First-principles data

Task: estimate the r2SCAN result for ZrCu2Cd (Fm-3m, No. 225).
Answer: energy above the convex hull 2 meV atom⁻¹, cohesive energy 3.81 eV/atom, DOS at EF 0.33 per eV per atom, bare Sommerfeld coefficient 3.16 mJ/(mol K²) and crystallographic density Dx 8.58 g/cm^3

Task: estimate the r2SCAN result for Co2Al (Cmcm, No. 63).
Answer: energy above the convex hull 60 meV atom⁻¹, cohesive energy 4.65 eV/atom, DOS at EF 0.70 per eV per atom, bare Sommerfeld coefficient 4.95 mJ/(mol K²) and crystallographic density Dx 7.00 g/cm^3

Task: estimate the r2SCAN result for MgNiRh (Imma).
Answer: energy above the convex hull 62 meV atom⁻¹, cohesive energy 4.18 eV/atom, DOS at EF 0.64 per eV per atom, bare Sommerfeld coefficient 4.50 mJ/(mol K²) and crystallographic density Dx 7.23 g/cm^3

Task: estimate the r2SCAN result for Ba3In2 (P43212, No. 96).
Answer: energy above the convex hull 3 meV atom⁻¹, cohesive energy 2.67 eV/atom, DOS at EF 0.85 per eV per atom, bare Sommerfeld coefficient 10.00 mJ/(mol K²) and crystallographic density Dx 5.05 g/cm^3

Task: estimate the r2SCAN result for La2PtAl3 (P63/mmc).
Answer: energy above the convex hull 32 meV atom⁻¹, cohesive energy 4.86 eV/atom, DOS at EF 0.63 per eV per atom, bare Sommerfeld coefficient 8.94 mJ/(mol K²), crystallographic density Dx 7.19 g/cm^3 and heat of formation with spin-orbit effects included -0.798 eV/atom

Q: What does r2SCAN give for Sr2NiRh3Sn4 (P-4m2, No. 115)?
A: The energy above the convex hull is 36 meV atom⁻¹, the cohesive energy is 4.34 eV/atom, the DOS at EF is 0.67 per eV per atom, the bare Sommerfeld coefficient is 15.8 mJ/(mol K²), the crystallographic density Dx is 7.67 g/cm^3 and the heat of formation with spin-orbit effects included is -0.582 eV/atom.

Task: estimate the r2SCAN result for La2PdAg3Sn4 (P-4m2, No. 115).
Answer: energy above the convex hull 60 meV atom⁻¹, cohesive energy 3.89 eV/atom, DOS at EF 0.43 per eV per atom, bare Sommerfeld coefficient 10.1 mJ/(mol K²), crystallographic density Dx 8.11 g/cm^3 and heat of formation with spin-orbit effects included -0.529 eV/atom

Task: estimate the r2SCAN result for La2RhIr3Sb4 (P-4m2, No. 115).
Answer: energy above the convex hull 6 meV atom⁻¹, cohesive energy 5.30 eV/atom, DOS at EF 0.56 per eV per atom, bare Sommerfeld coefficient 13.2 mJ/(mol K²), crystallographic density Dx 10.94 g/cm^3 and heat of formation with spin-orbit effects included -0.803 eV/atom

Task: estimate the r2SCAN result for RhPdAs (P-62m, No. 189).
Answer: energy above the convex hull 9 meV atom⁻¹, cohesive energy 4.62 eV/atom, DOS at EF 0.24 per eV per atom, bare Sommerfeld coefficient 1.71 mJ/(mol K²) and crystallographic density Dx 10.59 g/cm^3

Task: estimate the r2SCAN+rVV10 result for Sn2TeSe2 (R-3m, No. 166).
Answer: energy above the convex hull 53 meV atom⁻¹, cohesive energy 3.30 eV/atom, DOS at EF 0.45 per eV per atom, bare Sommerfeld coefficient 5.30 mJ/(mol K²), crystallographic density Dx 6.27 g/cm^3 and heat of formation with spin-orbit effects included -0.325 eV/atom

Q: What does r2SCAN give for MoCo3Ni4 (I4/mmm, No. 139)?
A: The energy above the convex hull is 90 meV atom⁻¹, the cohesive energy is 4.75 eV/atom, the DOS at EF is 0.74 per eV per atom, the bare Sommerfeld coefficient is 13.84 mJ/(mol K²) and the crystallographic density Dx is 9.43 g/cm^3.

Task: estimate the r2SCAN+rVV10 result for MnTaTe4 (C2/m, No. 12).
Answer: energy above the convex hull 40 meV atom⁻¹, cohesive energy 4.02 eV/atom, DOS at EF 0.37 per eV per atom, bare Sommerfeld coefficient 5.28 mJ/(mol K²), crystallographic density Dx 7.43 g/cm^3 and heat of formation with spin-orbit effects included -0.382 eV/atom

Q: What does r2SCAN give for Y3Ni2Ga4 (C2/m, No. 12)?
A: The energy above the convex hull is 26 meV atom⁻¹, the cohesive energy is 4.35 eV/atom, the DOS at EF is 0.44 per eV per atom, the bare Sommerfeld coefficient is 9.27 mJ/(mol K²) and the crystallographic density Dx is 6.45 g/cm^3.

Q: What does r2SCAN give for Ca8Pt3Au2 (Cmmm, No. 65)?
A: The energy above the convex hull is 61 meV atom⁻¹, the cohesive energy is 3.90 eV/atom, the DOS at EF is 0.39 per eV per atom, the bare Sommerfeld coefficient is 11.8 mJ/(mol K²), the crystallographic density Dx is 6.15 g/cm^3 and the heat of formation with spin-orbit effects included is -0.761 eV/atom.

Task: estimate the r2SCAN result for NiPdPtIn (F-43m, No. 216).
Answer: energy above the convex hull 108 meV atom⁻¹, cohesive energy 4.52 eV/atom, DOS at EF 0.61 per eV per atom, bare Sommerfeld coefficient 5.76 mJ/(mol K²), crystallographic density Dx 12.97 g/cm^3 and heat of formation with spin-orbit effects included -0.294 eV/atom

Task: estimate the r2SCAN+rVV10 result for Fr2AuO2 (I4/mmm, No. 139).
Answer: energy above the convex hull 6 meV atom⁻¹, DOS at EF 0.40 per eV per atom, bare Sommerfeld coefficient 4.70 mJ/(mol K²), crystallographic density Dx 7.98 g/cm^3 and heat of formation with spin-orbit effects included -1.022 eV/atom

Task: estimate the r2SCAN result for La4NiIn (C2/c, No. 15).
Answer: energy above the convex hull 74 meV atom⁻¹, cohesive energy 4.10 eV/atom, DOS at EF 0.81 per eV per atom, bare Sommerfeld coefficient 11.46 mJ/(mol K²) and crystallographic density Dx 6.53 g/cm^3

Q: What does r2SCAN give for Ce2Co15Ga2 (R-3m, No. 166)?
A: The energy above the convex hull is 94 meV atom⁻¹, the cohesive energy is 4.52 eV/atom, the DOS at EF is 0.71 per eV per atom, the bare Sommerfeld coefficient is 31.9 mJ/(mol K²) and the crystallographic density Dx is 8.74 g/cm^3.

Q: What does r2SCAN give for LaPdAl4Ge2 (R-3m, No. 166)?
A: The energy above the convex hull is 0.0 meV atom⁻¹, the cohesive energy is 4.41 eV/atom, the DOS at EF is 0.20 per eV per atom, the bare Sommerfeld coefficient is 3.68 mJ/(mol K²) and the crystallographic density Dx is 5.06 g/cm^3.

Task: estimate the r2SCAN result for KLi2Cu2As2 (R-3m).
Answer: energy above the convex hull 0.0 meV atom⁻¹, cohesive energy 3.03 eV/atom, DOS at EF 0.16 per eV per atom, bare Sommerfeld coefficient 2.66 mJ/(mol K²) and crystallographic density Dx 4.15 g/cm^3

Task: estimate the r2SCAN+U result for CuNi2O4 (Fd-3m, No. 227).
Answer: energy above the convex hull 28 meV atom⁻¹, DOS at EF 0.63 per eV per atom, bare Sommerfeld coefficient 10.36 mJ/(mol K²) and crystallographic density Dx 5.98 g/cm^3

Q: What does r2SCAN+U give for TiNbO4 (Cmmm)?
A: The energy above the convex hull is 22 meV atom⁻¹, the DOS at EF is 0.25 per eV per atom, the bare Sommerfeld coefficient is 3.54 mJ/(mol K²) and the crystallographic density Dx is 5.03 g/cm^3.

Q: What does r2SCAN give for CaPdSn4 (Cmmm, No. 65)?
A: The energy above the convex hull is 98 meV atom⁻¹, the cohesive energy is 3.56 eV/atom, the DOS at EF is 0.37 per eV per atom, the bare Sommerfeld coefficient is 5.28 mJ/(mol K²), the crystallographic density Dx is 6.70 g/cm^3 and the heat of formation with spin-orbit effects included is -0.357 eV/atom.

Q: What does r2SCAN give for MgZr6Fe2 (Immm, No. 71)?
A: The energy above the convex hull is 147 meV atom⁻¹, the cohesive energy is 4.94 eV/atom, the DOS at EF is 0.82 per eV per atom, the bare Sommerfeld coefficient is 17.46 mJ/(mol K²) and the crystallographic density Dx is 6.15 g/cm^3.

Q: What does r2SCAN give for GdGa2 (P6/mmm, No. 191)?
A: The energy above the convex hull is 0.0 meV atom⁻¹, the cohesive energy is 3.98 eV/atom, the DOS at EF is 0.36 per eV per atom, the bare Sommerfeld coefficient is 2.55 mJ/(mol K²) and the crystallographic density Dx is 7.72 g/cm^3.

Q: What does r2SCAN give for MgNbB4 (Immm, No. 71)?
A: The energy above the convex hull is 11 meV atom⁻¹, the cohesive energy is 6.00 eV/atom, the DOS at EF is 0.19 per eV per atom, the bare Sommerfeld coefficient is 2.64 mJ/(mol K²) and the crystallographic density Dx is 4.80 g/cm^3.

Task: estimate the r2SCAN result for Ca2Cu4AuAs3 (P-4m2, No. 115).
Answer: energy above the convex hull 48 meV atom⁻¹, cohesive energy 3.72 eV/atom, DOS at EF 0.32 per eV per atom, bare Sommerfeld coefficient 7.5 mJ/(mol K²), crystallographic density Dx 7.10 g/cm^3 and heat of formation with spin-orbit effects included -0.546 eV/atom

Q: What does r2SCAN+rVV10 give for SrRhGe (P4/nmm, No. 129)?
A: The energy above the convex hull is 0.0 meV atom⁻¹, the cohesive energy is 4.69 eV/atom, the DOS at EF is 0.46 per eV per atom, the bare Sommerfeld coefficient is 3.27 mJ/(mol K²) and the crystallographic density Dx is 5.93 g/cm^3.

Q: What does r2SCAN give for AgPdSe4 (P2/m, No. 10)?
A: The energy above the convex hull is 52 meV atom⁻¹, the cohesive energy is 3.00 eV/atom, the DOS at EF is 0.43 per eV per atom, the bare Sommerfeld coefficient is 6.12 mJ/(mol K²) and the crystallographic density Dx is 6.59 g/cm^3.

Task: estimate the r2SCAN result for PdSi2 (Fm-3m).
Answer: energy above the convex hull 196 meV atom⁻¹, cohesive energy 4.62 eV/atom, DOS at EF 0.28 per eV per atom, bare Sommerfeld coefficient 1.95 mJ/(mol K²) and crystallographic density Dx 5.63 g/cm^3

Task: estimate the r2SCAN result for Ca2Ni7ZnAs3 (I-4m2).
Answer: energy above the convex hull 28 meV atom⁻¹, cohesive energy 4.12 eV/atom, DOS at EF 0.55 per eV per atom, bare Sommerfeld coefficient 16.9 mJ/(mol K²) and crystallographic density Dx 6.72 g/cm^3

Task: estimate the r2SCAN result for Fe3PdPt12 (P4/mmm, No. 123).
Answer: energy above the convex hull 0.0 meV atom⁻¹, cohesive energy 5.64 eV/atom, DOS at EF 0.69 per eV per atom, bare Sommerfeld coefficient 25.9 mJ/(mol K²), crystallographic density Dx 18.33 g/cm^3 and heat of formation with spin-orbit effects included -0.227 eV/atom